Computed values

| formula | space group | functional | remark | result |
|---|---|---|---|---|
| delafossite PdCoO2 | R-3m, #166 | PBEsol | - | unit cell volume (hexagonal axes) 121.1 Å³; number of atoms in the cell 12 |
| cubic CsGeI3 | - | LDA | - | conventional cell volume 193.4 Å³; number of atoms in the cell 5 |
| monoclinic TiPt | P21/m, #11 | MACE-MPA-0 (machine-learned potential) | doubtful | conventional cell volume (4 atoms) 62.54 Å³ |
| orthorhombic CdSnSeBr2 | Pnma, #62 | r²SCAN+rVV10 | - | cell volume (20 atoms) 582.4 Å³ |
| orthorhombic Y2NiGaSi5 | Amm2, #38 | r2SCAN | - | volume of the conventional unit cell (Z = 2) 323.5 Å³; volume per atom 17.97 Å³ |
| trigonal Ni2AuIn2 | P3m1, #156 | MACE-MPA-0 (machine-learned potential) | - | unit cell volume (5 atoms) 87.50 Å³ |
| MgZr2N3 | Pnma | PET-MAD-S 1.6 (machine-learned potential) | - | volume of the conventional unit cell 277.9 Å³; number of atoms in the cell 24 |
| tetragonal TaWIr6 | P4/mmm, #123 | PET-OMat-S (machine-learned potential) | - | conventional cell volume (Z = 1) 119.5 Å³ |
| hexagonal Na3Ba3BiP2 | P-6, #174 | SevenNet-l3i5 (machine-learned potential) | - | volume of the conventional unit cell 290.2 Å³; number of formula units Z 1; volume per atom 32.25 Å³ |
| cubic Cs2CaMgF6 | Pm-3m, #221 | r²SCAN+rVV10 | - | unit cell volume (40 atoms) 649.2 Å³ |
| tetragonal NaBeAs | P4/nmm, #129 | r²SCAN-L | - | volume of the conventional unit cell 102.1 Å³; number of formula units Z 2; volume per atom 17.02 Å³ |
| cubic BaSrTiPbO6 | F-43m, #216 | PBEsol | - | conventional cell volume 546.4 Å³; number of formula units Z 4; volume per atom 13.66 Å³ |